Simulation summary

K3YNp2Te6 in #12 by r2SCAN+rVV10 => E_above_hull 0.0 meV atom⁻¹, cohesive energy of the solid 4.17 eV atom⁻¹, ρ 5.52 g/cc, E_form (SOC) -1.469 eV atom⁻¹
C14H15N3O3 in #2 by r2SCAN+rVV10 => E_above_hull 205 meV atom⁻¹, cohesive energy of the solid 4.94 eV atom⁻¹, ρ 1.50 g/cc
TlCuHgSe2 in #13 by r2SCAN+rVV10 => E_above_hull 86 meV atom⁻¹, cohesive energy of the solid 2.75 eV atom⁻¹, ρ 7.92 g/cc, E_form (SOC) -0.196 eV atom⁻¹
C23H45N3O3 in #1 by r2SCAN+rVV10 => E_above_hull 63 meV atom⁻¹, cohesive energy of the solid 4.39 eV atom⁻¹, ρ 1.21 g/cc
CmBr3·6H2O in #13 by r2SCAN+rVV10 => E_above_hull 0.0 meV atom⁻¹, cohesive energy of the solid 3.73 eV atom⁻¹, ρ 3.68 g/cc, M_tot 7 μB per formula unit, E_form (SOC) -1.285 eV atom⁻¹
aluminum orthophosphate (AlPO4) in #5 by r2SCAN => E_above_hull 14 meV atom⁻¹, cohesive energy of the solid 5.90 eV atom⁻¹, ρ 2.09 g/cc; vs experiment: AlPO4 (phase not stated): density 2.57 g/cm³ (single crystal)
yttrium orthoaluminate (YAlO3) in #167 by r2SCAN => E_above_hull 26 meV atom⁻¹, cohesive energy of the solid 6.86 eV atom⁻¹, ρ 5.39 g/cc; vs experiment: YAlO3 (orthorhombic, Pnma): density 5.35 g/cm³ (single crystal, undoped)
thallium hexafluorogermanate (Tl2GeF6) in #164 by r2SCAN => E_above_hull 0.0 meV atom⁻¹, cohesive energy of the solid 3.94 eV atom⁻¹, ρ 6.92 g/cc, E_form (SOC) -2.416 eV atom⁻¹
LiGaCrO4 in #15 by r2SCAN+U => E_above_hull 96 meV atom⁻¹, ρ 4.59 g/cc
Pb2CrTaO6 in #225 by r2SCAN+U => E_above_hull 30 meV atom⁻¹, ρ 9.84 g/cc, E_form (SOC) -2.205 eV atom⁻¹
Ca3La4O9 in #146 by r2SCAN => E_above_hull 186 meV atom⁻¹, cohesive energy of the solid 6.29 eV atom⁻¹, ρ 4.88 g/cc
Ag2F3 in #15 by r2SCAN => E_above_hull 18 meV atom⁻¹, cohesive energy of the solid 2.92 eV atom⁻¹, ρ 6.20 g/cc
MgScInSe3 in #63 by r2SCAN+rVV10 => E_above_hull 120 meV atom⁻¹, cohesive energy of the solid 4.10 eV atom⁻¹, ρ 4.66 g/cc
CsRbF3 in #8 by r2SCAN => E_above_hull 27 meV atom⁻¹, cohesive energy of the solid 3.16 eV atom⁻¹, ρ 4.10 g/cc
La2Cu(SeO3)4 in P21/c by r2SCAN+U => E_above_hull 0.0 meV atom⁻¹, ρ 4.70 g/cc
lithium aluminium amide (LiAl(NH2)4) in #14 by r2SCAN+rVV10 => E_above_hull 0.0 meV atom⁻¹, cohesive energy of the solid 3.71 eV atom⁻¹, ρ 1.39 g/cc